r2SCAN run on Mg2MoN3 in C2/c, #15 finished: unit cell volume (24 atoms) = 282.0 Å³, volume per atom = 11.75 Å³
vdW-DF3-opt2 run on Rb3AgF4 in Immm, #71 finished: unit cell volume = 327.7 Å³, number of atoms in the cell = 16
r2SCAN+rVV10 run on LaCo2B2 in I4/mmm, #139 finished: cell volume V = 130.7 Å³, number of atoms in the cell = 10
vdW-DF3-opt2 run on CaNiCN in P4/nmm, #129 finished: volume of the conventional unit cell (8 atoms) = 87.62 Å³, volume per atom = 10.95 Å³
WC run on Na2Li in P-3m1, #164 finished: unit cell volume = 190.1 Å³, number of formula units Z = 2
r2SCAN run on HfNiGa2 in I4mm finished: conventional cell volume = 1197 Å³, number of formula units Z = 20, volume per atom = 14.96 Å³
MACE-MPA-0 (machine-learned potential) run on Ca2LaTaO6 in C2/m finished: unit-cell volume (Z = 2) = 292.8 Å³
PBE+D3(BJ) run on 1T-PtSe2 in P-3m1 finished: cell volume V = 59.50 Å³, number of atoms in the cell = 3
HSE12 run on Sr4Te3 in R-3m finished: cell volume (hexagonal axes) = 865.0 Å³, number of atoms in the cell = 21, volume per atom = 41.19 Å³
SevenNet-0+D3(BJ) (machine-learned potential) run on Cu2GaScO4 in P-3m1 finished: unit cell volume (Z = 1) = 95.34 Å³
r2SCAN+rVV10 run on alpha-tin finished: cell volume = 278.7 Å³, number of atoms in the cell = 8, volume per atom = 34.84 Å³
r2SCAN+rVV10 run on CdHfO3 (cadmium hafnate) in R-3, #148 finished: volume of the conventional unit cell (hexagonal axes, 30 atoms) = 389.9 Å³
PBE+D3 run on mercury indium sulfide thiospinel finished: unit cell volume (Z = 8) = 1303 Å³
PBEsol run on InAlN2 in P3m1, #156 finished: cell volume = 51.68 Å³, number of formula units Z = 1
PET-MAD-S 1.6 (machine-learned potential) run on Li3AgHg2Si2Se8 in P1, #1 finished: cell volume V = 394.5 Å³, number of atoms in the cell = 16
PBEsol run on Ge3Sn4 in P-3m1 finished: volume of the unit cell (7 atoms) = 169.6 Å³